Task: estimate the PBE+U result for Ag3CoO8V3 [P-1, no. 2].
Answer: unit cell volume 201.9 Å³ and number of atoms in the cell 15

Q: What does r2SCAN meta-GGA give for CaCl6Ti [R-3, no. 148]?
A: The unit cell volume (hexagonal axes) is 606.7 Å³ and the number of atoms in the cell is 24.

Task: estimate the r2SCAN meta-GGA result for Ba5Bi7O18 [P1, no. 1].
Answer: unit cell volume 1015 Å³, number of formula units Z 2 and volume per atom 16.91 Å³

Q: What does GGA-PBEsol give for Zr2Sn [Pnma]?
A: The unit cell volume (Z = 4) is 259.5 Å³.

Q: What does DFT-LDA give for CdO2Pd [P4/mmm, no. 123]?
A: The unit cell volume (4 atoms) is 47.17 Å³ and the volume per atom is 11.79 Å³.

Q: What does GGA-PBEsol give for Co4Ge2LiZn [P4/mmm, no. 123]?
A: The unit cell volume (Z = 1) is 89.32 Å³ and the volume per atom is 11.17 Å³.

Task: estimate the r2SCAN+rVV10 result for Rb3Br2Cl [P4/mmm].
Answer: unit cell volume 194.1 Å³ and number of atoms in the cell 6

Task: estimate the r2SCAN+rVV10 result for Ag2Cu4Ni [I4mm, no. 107].
Answer: unit cell volume 178.6 Å³, number of formula units Z 2 and volume per atom 12.76 Å³

Task: estimate the GFN1-xTB (tight binding) result for AsIn5P3Sb [R3m, no. 160].
Answer: unit cell volume (hexagonal axes) 844.8 Å³ and number of formula units Z 3

Task: estimate the PET-OMat-S+D3(BJ) (machine-learned potential) result for Cu2BiSbS4 [P21/m].
Answer: unit cell volume 330.5 Å³ and number of atoms in the cell 16

Q: What does r2SCAN meta-GGA give for Cu4Sn [I4/m, no. 87]?
A: The unit cell volume (10 atoms) is 134.8 Å³.

Q: What does GGA-PBE give for MnSe3Sn [R3, no. 146]?
A: The unit cell volume (hexagonal axes, 30 atoms) is 743.9 Å³.

Q: What does r2SCAN+rVV10 give for AsKOSr2 [P4/mmm, no. 123]?
A: The unit cell volume (Z = 1) is 124.4 Å³.

Q: What does r2SCAN+D4 give for Ta2Te3 [C2/m, no. 12]?
A: The unit cell volume is 536.8 Å³ and the number of formula units Z is 4.

Task: estimate the DFT-LDA result for As3Ga2In2N [R3m, no. 160].
Answer: unit cell volume (hexagonal axes) 527.2 Å³, number of atoms in the cell 24 and volume per atom 21.97 Å³

Q: What does HSE06 hybrid DFT give for Cu2NbZr [P4mm, no. 99]?
A: The unit cell volume is 65.01 Å³, the number of atoms in the cell is 4 and the volume per atom is 16.25 Å³.

Q: What does r2SCAN+rVV10 give for Sb2Se3 [C2/m]?
A: The unit cell volume (Z = 4) is 555.0 Å³.

Task: estimate the MACE-MPA-0 (machine-learned potential) result for BaIr [R-3m, no. 166].
Answer: unit cell volume (hexagonal axes, Z = 6) 451.8 Å³

Task: estimate the GGA-PBEsol result for IrRhScSi2 [P4/nmm, no. 129].
Answer: unit cell volume 153.2 Å³ and number of atoms in the cell 10

Q: What does GGA-PBEsol give for MgMn3S4 [P-4m2, no. 115]?
A: The unit cell volume is 161.1 Å³, the number of atoms in the cell is 8 and the volume per atom is 20.13 Å³.

Task: estimate the vdW-DF3-opt1 result for FMg6NSiSn [F-43m, no. 216].
Answer: unit cell volume (Z = 4) 655.4 Å³ and volume per atom 16.39 Å³

Q: What does r2SCAN meta-GGA give for L12 FePt3 (remark: not the ground state)?
A: The unit cell volume (4 atoms) is 58.91 Å³.

Q: What does r2SCAN+D4 give for Cl4LiLu [P2/c, no. 13]?
A: The unit cell volume (Z = 2) is 282.7 Å³.

Task: estimate the r2SCAN meta-GGA result for InMn2Th2 [Cmmm, no. 65].
Answer: unit cell volume 243.8 Å³, number of formula units Z 2 and volume per atom 24.38 Å³

Q: What does r2SCAN+D3(BJ) give for Ag4Br2Cl3I3 [Cm, no. 8]?
A: The unit cell volume is 687.4 Å³ and the number of formula units Z is 2.

Q: What does r2SCAN+rVV10 give for RaSe2Sr [R-3m, no. 166]?
A: The unit cell volume (hexagonal axes, 12 atoms) is 416.5 Å³.

Task: estimate the SevenNet-l3i5 (machine-learned potential) result for YH3 [Pmmn].
Answer: unit cell volume (Z = 2) 71.43 Å³

Q: What does GGA-PBEsol give for Na2N3Br [P4/mbm]?
A: The unit cell volume is 202.6 Å³ and the number of formula units Z is 2.

Task: estimate the GGA-PBEsol result for N8Si3Zr3 [R-3m, no. 166].
Answer: unit cell volume (hexagonal axes) 454.3 Å³, number of formula units Z 3 and volume per atom 10.82 Å³

Task: estimate the GGA-PBE result for Fe4Si7V4 [I4/mmm, no. 139].
Answer: unit cell volume 734.4 Å³ and number of formula units Z 4

Task: estimate the PET-MAD-S 1.6 (machine-learned potential) result for gallium(III) antimonide [R-3m, no. 166].
Answer: unit cell volume (hexagonal axes, 12 atoms) 348.7 Å³

Q: What does r2SCAN meta-GGA give for CCaN2Nb2 [R-3m, no. 166]?
A: The unit cell volume (hexagonal axes) is 211.5 Å³ and the number of atoms in the cell is 18.